{"formula": "BiMg2GaO6", "sg": "R3", "case": "electrons", "xc": "HSE06 with spin–orbit coupling", "Seebeck coefficient at 300 K (doping 1e+18 per cm³) [μV/K]": -367, "Seebeck coefficient at 300 K (doping 1e+19 per cm³) [μV/K]": -180, "Seebeck coefficient at 300 K (doping 1e+20 per cm³) [μV/K]": -54}